{"formula": "Sb2Cl7F3", "sg": "C2", "xc": "HSE06 hybrid DFT", "smallest vertical energy difference, up to 5 eV, between the electron band and the next band near the conduction band edge in HSE06 [eV]": 0.75, "limited density-of-states mass m_d for electrons with the HSE06 hybrid functional [m_e]": 0.797}